DFT results

| Crystal | Space group | System | measured | Functional | Result |
|---|---|---|---|---|---|
| hexagonal CoNi₅ | P6̄2m | +1% biaxial strain parallel to (0001) | - | PBEsol+DMFT | calculated energy gap 0.00 eV |
| SnTe (100) (Fm3̄m) covered by ZrS₂ (0001) (P3̄m1) | - | - | - | r2SCAN+rVV10 | W_sep 0.38 J/m²; shortest nearest-neighbour distance across the interface 3.26 Å; interface dipole 1.02 eV |
| Ruddlesden-Popper Ba₂RuO₄ | - | - | - | PBEsol+DMFT at 600 K, paramagnetic | DMFT mass enhancement 2.72; DMFT-calculated electronic heat capacity coefficient per f.u. 26.8 mJ/(mol K²); largest DMFT instantaneous local moment m_inst along the spin quantisation axis 1.88 μ_B; maximum persistent local moment μ_loc (one Cartesian component, paramagnetic DMFT) 1.27 μ_B; DMFT band gap in the paramagnetic phase 0.0 eV |
| MnTaV2O8 | Cmmm | (100) surface, ending in 2 O over MnTaV2O4 | - | r²SCAN | work function Φ 6.23 eV |
| orthorhombic Li₅Sr₃Cd₂ | Cmmm | - | - | r2SCAN+rVV10 | ρ_calc 2.83 g/cm³; decomposition energy (negative if stable) 44 meV atom⁻¹; atomisation energy per atom 1.75 eV/atom; DOS at E_F 0.49 per eV per atom |
| orthorhombic Rb₅CmO₄ | Pmmn | - | - | r2SCAN+rVV10 | electron DOS mass m_de 0.47 m_e; effective DOS N_c (T = 300 K) 8.1e+18 cm⁻³; energy separation to the next conduction band of the same spin 1.47 eV; m_h* 15 m_e; m*_DOS,h 10 m_e; 300 K effective density of valence-band states N_V 8.1e+20 cm⁻³ |
| cubic MgTiRuIr | F4̄3m | - | - | r²SCAN | density of states at the Fermi level 0.66 per eV per atom |
| chalcopyrite copper aluminum ditelluride | - | -3% biaxial strain parallel to (100) | unstrained CuAlTe2 (chalcopyrite, I-42d): band gap = 2.06 eV (300 K) | r2SCAN0 | calculated energy gap 2.94 eV |
| monoclinic In₂Se₅ | C2/m | - | - | GW (G₀W₀@r2SCAN) | calculated direct band gap 1.94 eV; Z factor at the valence band edge 0.74; quasiparticle weight at the conduction band minimum 0.77; calculated E_gap with SO coupling 1.64 eV; calculated lowest direct bandgap including spin-orbit interaction 1.92 eV |
| tetragonal beryllium oxide | P4₂/mnm | ε = -3% along [100], all other strain components zero | - | GLLB-SC | electron band mass 0.61 m_e |
| tetragonal TiMnNi₂Ir₂Al₂ | P4̄m2 | - | - | r²SCAN | Ti-site V_zz 0.04 ×10²¹ V/m²; Mn-site V_zz -0.25 ×10²¹ V/m²; Mn quadrupolar asymmetry parameter η_Q 0.00; size of the Mn NMR quadrupolar coupling C_Q 2.00 MHz; highest nuclear quadrupole resonance frequency of manganese 0.601 MHz; Ni-site V_zz -3.07 ×10²¹ V/m² |
| CdSO3 | R-3 | - | - | r²SCAN | stiffness matrix element C11 82.9 GPa; stiffness matrix element C12 45.7 GPa; stiffness matrix element C13 46.5 GPa; stiffness matrix element C33 80.1 GPa; stiffness matrix element C44 26.0 GPa; stiffness matrix element C14 -10.0 GPa |